DFT results

With DFT (r2SCAN), we obtain for NbPt9Sn2 (P4/mmm) a nearest neighbours (Nb–Pt) of 2.77 Å, a nearest neighbours (Pt–Pt) of 2.77 Å and a nearest neighbours (Pt–Sn) of 2.83 Å. With DFT (r2SCAN), we obtain for Zr6RhGe2 (P-62m) a reflectance (450 nm) of 51 %, a reflectance (550 nm) of 55 %, a reflectance (633 nm) of 53 % and a reflectance (650 nm) of 55 %. Calculations on monoclinic FHoO$_3$Se (P2$_1$/c) with DFT (r2SCAN) yield a mean phonon frequency (Ho) of 135 cm-1, a mean phonon frequency (Se) of 266 cm-1, a mean phonon frequency (O) of 433 cm-1 and a mean phonon frequency (F) of 301 cm-1. With r2SCAN+rVV10, we obtain for AgBeCl3 (P21/c) a field gradient Vzz (Ag) of 8.47 ×10²¹ V/m², a field gradient's asymmetry (Ag) of 0.95, a field gradient Vzz (Be) of -0.28 ×10²¹ V/m², a field gradient's asymmetry (Be) of 0.90, a quadrupole coupling size (Be) of 0.363 MHz and a highest NQR line (Be) of 0.205 MHz. With DFT (r2SCAN), we obtain for Ca3RuO6 (P21/c) a resistivity times mean free path along worst axis of 89.1 ×10⁻¹⁶ Ω m² and a spin polarisation of current of 100 %. Calculations on IrAgNi2Al4 (R-3m) with DFT (r2SCAN) yield an elastic constant C33 of 289.8 GPa, an elastic constant C44 of 58.82 GPa, a Poisson's ratio (Hill average) of 0.326, a longitudinal speed of sound in a polycrystal of 5.629 km/s, a transverse speed of sound in a polycrystal of 2.859 km/s and an elastic Debye temperature of 403.0 K. With r2SCAN+U, we obtain for monoclinic Ca$_2$CrHfO$_6$ (P2$_1$/c) a volume of 12 Å³ per atom. With DFT (r2SCAN), we obtain for B5AlN4As2 (R3) an energy of formation of -0.5 eV per atom. With r2SCAN+rVV10 shifted to the HSE06 gap, we obtain for Tl5AsBr8 (F-43m, cubic) a refractive index at long wavelengths of 2.12, an electronic permittivity of 4.52, a refractive index at 589 nm of 2.33, an onset of direct absorption at 1 per μm of 2.69 eV, a calculated onset above band gap of 0.13 eV and an onset of direct absorption at 10 per μm of 2.83 eV. Calculations on orthorhombic Ag$_3$InSc (Cmcm) with DFT (r2SCAN) yield a states at the Fermi level per eV per atom of its element (Sc 3d) of 0.66, a states at the Fermi level per eV per atom of its element (Ag 4d) of 0.031, a states at the Fermi level per eV per atom of its element (In 5s) of 0.021 and a states at the Fermi level per eV per atom of its element (In 5p) of 0.24. With DFT (r2SCAN), we obtain for monoclinic BiO$_4$P (P2$_1$/m) a hole mass (at 9° from c) of 0.56 m_e, a hole mass (along b) of 0.80 m_e and a hole mass (at 9° from the normal to the bc plane) of 2.8 m_e. Calculations on cubic Br$_6$Cs$_2$CuSb (Fm$\bar{3}$m) with r2SCAN+rVV10 yield a field gradient Vzz (Cs) of 0.00 ×10²¹ V/m², a field gradient Vzz (Cu) of 0.00 ×10²¹ V/m², a field gradient Vzz (Sb) of 0.00 ×10²¹ V/m², a field gradient Vzz (Br) of 32.1 ×10²¹ V/m², a field gradient's asymmetry (Br) of 0.00 and a quadrupole coupling size (Br) of 240 MHz.